Computed values

Compound  Symmetry  experiment  Theory  Remark  Result
Zn₂Ga₃AlO₈  R3̄m, no. 166  -  DFT (r2SCAN)  -  E_f -2.22 eV atom⁻¹
GeSn₃  I4̄2d, no. 122  -  DFT (LDA)  without LO-TO splitting  highest phonon wavenumber at q = 0 (without LO–TO splitting) 229 cm^-1
MgVI₄  R3̄m, no. 166  -  LDA (VWN)  -  reciprocal of the direction-averaged inverse hole effective mass 5.030 m₀; largest local spin magnetic moment μ_spin 2.697 Bohr magnetons
ZnO  P6₃mc, no. 186  ZnO (wurtzite, P63mc): Debye temperature 416 K (calorimetric, low-temperature limit)  DFT (r2SCAN)  -  phonon cutoff frequency 563 cm^-1; average phonon frequency 319 cm^-1; Debye temperature ΘD based on the mean phonon frequency ⟨ω⟩ 611 K; maximum phonon gap width Δω_max 122 cm^-1; zero-point energy 59.3 meV/atom; cV(298 K) 0.489 J g⁻¹ K⁻¹